First-principles data

formula	space group	functional	remark	formation energy [eV per atom]
Rb5GaBr6	C2/m, monoclinic	r2SCAN+rVV10	-	-1.72
TiNbPd2	P4/mmm	r2SCAN meta-GGA	-	-0.38
ordered ScIn0.75Ga0.25	P4/mmm, tetragonal	r2SCAN meta-GGA	-	-0.57
LiTl2Pu3O12	R-3m, rhombohedral	r2SCAN meta-GGA	-	-2.10
Rb2AsSnH	P21/m	DFT (PBEsol)	-	-0.32
Y4ScRh5	P4/mmm	r2SCAN meta-GGA	-	-0.90
NbW5Mo2	P4/mmm	optB88-vdW	doubtful: it includes the strain energy of another functional's geometry	-0.03
MnAl2B	Pmmn, orthorhombic	r2SCAN meta-GGA	-	-0.21